Computed values

With r2SCAN, we obtain for Ti₅Ir₄In (P4/mmm) a reflectance (450 nm) of 55 %, a reflectance (550 nm) of 56 %, a reflectance (633 nm) of 52 % and a reflectance (650 nm) of 52 %.
Calculations on YMnCoGe₂ (I4̄m2) with r2SCAN (remark: metallic, and in good metals electrons carry most of the heat) yield a bulk over shear modulus of 1.42, a longitudinal sound speed of 5.31 km/s, a transverse sound speed of 3.20 km/s, a mean sound speed of 3.54 km/s, a Debye temperature of 412 K and a minimum lattice thermal conductivity of 0.99 W/(m K).
With HSE06, we obtain for a Co-on-Er substitution in Er1 K1 O2 (No. 166) (remark: 4f levels left out) a transition level above valence band (-1/-2) of 4.82 eV and a transition level below conduction band (-1/-2) of 0.82 eV.
Calculations on ML α-In₂Se₃ (tetrahedral In down) contacted by Cu(111) with r2SCAN+rVV10 yield a unrelaxed work of separation of 0.646 J/m², a spacing of 2.466 Å, a work function of the contact of 5.064 eV and a change of vacuum level on adding the sheet of 0.571 eV.
With r2SCAN+U, we obtain for K3Ni2SbO6 (C2/m) an energy above hull of 8 meV/atom, a density of 4.89 g/cm³ and a formation energy with spin-orbit coupling of -1.610 eV/atom.
With r2SCAN, we obtain for the (001) surface of Ca₂Ga₂Se₂S₃ (Pbca) a surface ionization energy of 5.38 eV.
Calculations on amorphous hafnium lanthanum oxide (Hf₀.₉₃La₀.₀₇O₁.₉₆₅) with r2SCAN+rVV10 (remark: a learned potential made the glass) yield a density of 9.197 g/cm³, a Young's modulus of 139.930 GPa, a mean coordination of the cations of 6.490, a mean bond length of 2.135 Å and a formation energy of -3.736 eV/atom.
With r2SCAN+SOC, we obtain for valence-band holes in Sr₂ZrGeO₆ (Fm3̄m) a Seebeck coefficient at 300 K (doping 1e+18 per cm³) of 718 μV/K, a Seebeck coefficient at 300 K (doping 1e+19 per cm³) of 520 μV/K, a Seebeck coefficient at 300 K (doping 1e+20 per cm³) of 325 μV/K and a Seebeck coefficient at 300 K (doping 1e+21 per cm³) of 148 μV/K.
With r2SCAN+rVV10 shifted to the HSE06 gap, we obtain for Sr₂AgBr₅ (C2/c) an onset of direct absorption at 1 per μm of 4.84 eV, a calculated onset above band gap of 1.27 eV, an onset of direct absorption at 10 per μm of 5.18 eV, a direct absorption at 589 nm of 0.00 per μm and an efficiency of an ideal solar cell 0.5 μm thick by direct absorption of 0.0 %.
With r2SCAN+U, we obtain for Mg3MnO2(BO3)2 (C2/m) a magnon bandwidth of 26 meV.
With r2SCAN, we obtain for TiZn₁₃ (C2/m) a plasma frequency of 4.43 eV, a rms Fermi velocity of 6.03 ×10⁵ m/s, a resistivity times mean free path of 17.3 ×10⁻¹⁶ Ω m², a lowest plasma frequency of 3.90 eV, a highest plasma frequency of 4.81 eV and a resistivity times mean free path along best axis of 15.4 ×10⁻¹⁶ Ω m².
With r2SCAN+rVV10, we obtain for a substitutional As impurity at the S site (As_S) in CoAl₂S₄ (I4₁/amd) (1 in 16) (remark: not the ground state; doubtful: the moment doesn't fit the electron count, so bands are partly filled on this k-mesh) a calculated widest gap near the Fermi level of 0.218 eV and a calculated gap between filled and empty levels of 0.000 eV.
Calculations on O vacancy in InO (I4/mmm) with r2SCAN with HSE06 band edges (remark: further charges may be stable) yield an emission width at 300 K (hole capture at charge 0) of 0.42 eV.
With r2SCAN+rVV10, we obtain for Ta₄Ni₃S₁₆ (C2/m) a shortest contact between layers of 3.33 Å.
With r2SCAN+rVV10, we obtain for spinel Lu₂MgSe₄ (at 600 K) a frequency below which heat is carried (50%) of 29 cm-1 and a frequency below which heat is carried (90%) of 74 cm-1.
Calculations on RaCe₂EuO₆ (Pmc2₁) with r2SCAN yield a plasma frequency of 0.12 eV, a rms Fermi velocity of 0.10 ×10⁵ m/s, a resistivity times mean free path of 340 ×10⁻¹⁶ Ω m², a lowest plasma frequency of 0.08 eV, a highest plasma frequency of 0.17 eV and a resistivity times mean free path along best axis of 183 ×10⁻¹⁶ Ω m².
With r2SCAN, we obtain for La4Ni (I4/m) an interband ε2 (0.5 eV) of 79, an interband ε2 (0.75 eV) of 60, an interband ε2 (1 eV) of 44, an interband ε2 (1.25 eV) of 39, an interband ε2 (1.5 eV) of 34 and an interband ε2 (2 eV) of 24.
Calculations on Ga₂AlB₂As₅ (R3m) with HSE06 (remark: doubtful: it includes the strain energy of another functional's geometry) yield a formation energy of -0.15 eV per atom.
Calculations on LaAu₅ (F4̄3m) with PBEsol yield a resistivity at 300 K of 46.7 μΩ cm.
Calculations on N on O's site in Ca2Al2Hf2O9 (Pbcn) (site 4c at 0 0.48 0.25) with DD-RSH-CAM yield a transition level above valence band (+1/0) of 3.01 eV, a transition level below conduction band (+1/0) of 5.48 eV, a transition level above valence band (0/-1) of 3.89 eV and a transition level below conduction band (0/-1) of 4.61 eV.
With r2SCAN with HSE06 band edges, we obtain for an O interstitial (Oᵢ) in Ca₃MgO₄ (Cmmm) (in the growth that favours it most) (remark: further charges may be stable) a formation energy with Fermi level in mid gap of 1.65 eV.
Calculations on Sr₂PdPt₂ (Immm) with r2SCAN yield a nearest neighbours (Pt–Pt) of 2.69 Å, a nearest neighbours (Pd–Pt) of 2.71 Å and a nearest neighbours (Sr–Pt) of 3.10 Å.
Calculations on CaLa₆Mg₅ (Cmmm) with r2SCAN yield a plasma frequency of 2.18 eV, a rms Fermi velocity of 2.37 ×10⁵ m/s, a resistivity times mean free path of 26.1 ×10⁻¹⁶ Ω m², a lowest plasma frequency of 1.81 eV, a highest plasma frequency of 2.43 eV and a resistivity times mean free path along best axis of 22.6 ×10⁻¹⁶ Ω m².
With r2SCAN+rVV10, we obtain for TlBr₂Cl (Pnna) a volume of 29.8 Å³ per atom.